NbAgNi4 [F-43m]
functional: PBEsol+DMFT
Sommerfeld coefficient γ: 11.400 mJ/(mol K²)

TaMo [Fd-3m]
functional: PET-OMAD-S (machine-learned potential)
lowest optical phonon frequency at Γ (imaginary shown as negative): 169.7 cm-1
mean coefficient of linear thermal expansion at T = 300 K: 6.094 ppm/°C
average Grüneisen parameter at 300 K: 1.686
heat capacity Cp at 300 K: 47.66 J/(mol K)
S(298.15 K): 65.58 J/(mol K)

CoNi6Sb [P4/mmm]
functional: r²SCAN
distance to the convex hull: 54 meV atom⁻¹
E_coh: 4.42 eV/atom
N(EF): 0.81 per eV per atom
bare Sommerfeld coefficient: 15.36 mJ/(mol K²)
ρ: 9.51 g/cm3
SOC-corrected formation energy: -0.015 eV/atom

Tl3Pb2Br8 [C2/m]
functional: r²SCAN+rVV10
distance to the convex hull: 121 meV atom⁻¹
E_coh: 2.78 eV/atom
N(EF): 0.53 per eV per atom
bare Sommerfeld coefficient: 16.2 mJ/(mol K²)
ρ: 5.99 g/cm3
SOC-corrected formation energy: -0.766 eV/atom

Zn2SnGeAs4 [I-4]
functional: r²SCAN
lattice vibrational entropy at 50 K: 34.4 J/(mol K)
lattice vibrational entropy at 100 K: 97.6 J/(mol K)
lattice vibrational entropy at 200 K: 204.0 J/(mol K)
lattice vibrational entropy at 298 K: 276.8 J/(mol K)
lattice vibrational entropy at 600 K: 411.2 J/(mol K)
lattice vibrational entropy at 1000 K: 512.0 J/(mol K)

WRh6Zn5 [Cmmm]
functional: r²SCAN
distance to the convex hull: 0.0 meV atom⁻¹
E_coh: 4.45 eV/atom
N(EF): 0.36 per eV per atom
bare Sommerfeld coefficient: 10.2 mJ/(mol K²)
ρ: 11.49 g/cm3
SOC-corrected formation energy: -0.449 eV/atom

NiAu4Sn10 [R-3m]
functional: r²SCAN
distance to the convex hull: 65 meV atom⁻¹
E_coh: 3.44 eV/atom
N(EF): 0.42 per eV per atom
bare Sommerfeld coefficient: 14.7 mJ/(mol K²)
ρ: 9.30 g/cm3
SOC-corrected formation energy: -0.049 eV/atom

D019 WCo3 [P63/mmc]
functional: r²SCAN, quasi-harmonic to first order, at constant pressure, with the electrons' part, if any
r2SCAN isobaric heat capacity at 300 K: 94.4 J/(mol K)

Ga2SiO4F2 [Pnma]
functional: r²SCAN
Cv(50 K): 13.5 J/(mol K)
Cv(100 K): 52.2 J/(mol K)
Cv(200 K): 117.9 J/(mol K)
Cv(298 K): 156.6 J/(mol K)
Cv(600 K): 201.6 J/(mol K)
Cv(1000 K): 215.1 J/(mol K)

Fe4Al3Ge [Im-3m]
functional: PBEsol+DMFT
Sommerfeld coefficient γ: 34.120 mJ/(mol K²)

Co3CuInBi [P3m1]
functional: PBEsol+DMFT
Sommerfeld coefficient γ: 34.362 mJ/(mol K²)

Cs3OCl [Pnma]
functional: r²SCAN+rVV10
lattice vibrational entropy at 50 K: 57.0 J/(mol K)
lattice vibrational entropy at 100 K: 119.0 J/(mol K)
lattice vibrational entropy at 200 K: 196.0 J/(mol K)
lattice vibrational entropy at 298 K: 244.0 J/(mol K)
lattice vibrational entropy at 600 K: 330.0 J/(mol K)
lattice vibrational entropy at 1000 K: 393.0 J/(mol K)

Sc4NbP5 [Immm]
functional: PBEsol+DMFT
Sommerfeld coefficient γ: 6.68 mJ/(mol K²)

CoPd [P4/mmm]
functional: r²SCAN
distance to the convex hull: 78 meV atom⁻¹
E_coh: 4.35 eV/atom
N(EF): 0.71 per eV per atom
bare Sommerfeld coefficient: 3.36 mJ/(mol K²)
ρ: 10.46 g/cm3

SrScIn2 [Pmma]
functional: r²SCAN
distance to the convex hull: 45 meV atom⁻¹
E_coh: 3.17 eV/atom
N(EF): 0.56 per eV per atom
bare Sommerfeld coefficient: 5.24 mJ/(mol K²)
ρ: 5.54 g/cm3

MnNiRhGa [F-43m]
functional: r²SCAN
distance to the convex hull: 14 meV atom⁻¹
E_coh: 4.57 eV/atom
N(EF): 0.27 per eV per atom
bare Sommerfeld coefficient: 2.52 mJ/(mol K²)
ρ: 9.15 g/cm3